First-principles data

1. Ta2RuPtSn2 (I-42d, tetragonal): r²SCAN shifted to the HSE06 gap calculated energy difference ΔE (absorption onset minus band gap) 0.57 eV, direct absorption onset at α = 10 μm⁻¹ 2.27 eV, coefficient of direct absorption for 589 nm light 1.5 per μm, limiting efficiency of a 0.5-micrometre-thick solar cell based on the direct absorption spectrum 15.7 %
2. MgVN2 (P2/c): r²SCAN shifted to the HSE06 gap calculated energy difference ΔE (absorption onset minus band gap) 0.17 eV, direct absorption onset at α = 10 μm⁻¹ 1.93 eV, limiting efficiency of a 0.5-micrometre-thick solar cell based on the direct absorption spectrum 25.6 %
3. K2CaPu3O12 (C2/m, monoclinic): r²SCAN shifted to the HSE06 gap calculated energy difference ΔE (absorption onset minus band gap) 0.03 eV, direct absorption onset at α = 10 μm⁻¹ 2.98 eV, coefficient of direct absorption for 589 nm light 0.00 per μm, limiting efficiency of a 0.5-micrometre-thick solar cell based on the direct absorption spectrum 9.1 %
4. YWN3 (R3c, rhombohedral): r²SCAN shifted to the HSE06 gap calculated energy difference ΔE (absorption onset minus band gap) 0.09 eV, direct absorption onset at α = 10 μm⁻¹ 2.88 eV, coefficient of direct absorption for 589 nm light 0.00 per μm, limiting efficiency of a 0.5-micrometre-thick solar cell based on the direct absorption spectrum 10.0 %
5. C10H18CuN6S2 (P-1, triclinic): r²SCAN+rVV10 shifted to the HSE06 gap calculated energy difference ΔE (absorption onset minus band gap) 0.09 eV, direct absorption onset at α = 10 μm⁻¹ 2.70 eV, coefficient of direct absorption for 589 nm light 0.00 per μm, limiting efficiency of a 0.5-micrometre-thick solar cell based on the direct absorption spectrum 14.4 %
6. ordered Sn0.5Ge0.5Se (Pmc2_1, orthorhombic): r²SCAN+rVV10 shifted to the HSE06 gap calculated energy difference ΔE (absorption onset minus band gap) 0.39 eV, direct absorption onset at α = 10 μm⁻¹ 2.01 eV, coefficient of direct absorption for 589 nm light 23 per μm, limiting efficiency of a 0.5-micrometre-thick solar cell based on the direct absorption spectrum 21.2 %
7. CaYCuTe3 (Cmcm, orthorhombic): r²SCAN+rVV10 shifted to the HSE06 gap calculated energy difference ΔE (absorption onset minus band gap) 0.63 eV, direct absorption onset at α = 10 μm⁻¹ 2.77 eV, coefficient of direct absorption for 589 nm light 2.3 per μm, limiting efficiency of a 0.5-micrometre-thick solar cell based on the direct absorption spectrum 17.4 %
8. RbFeZrSe3 (P2_1/m, monoclinic): r²SCAN+rVV10 shifted to the HSE06 gap calculated energy difference ΔE (absorption onset minus band gap) 0.01 eV, direct absorption onset at α = 10 μm⁻¹ 1.99 eV, coefficient of direct absorption for 589 nm light 15 per μm, limiting efficiency of a 0.5-micrometre-thick solar cell based on the direct absorption spectrum 27.8 %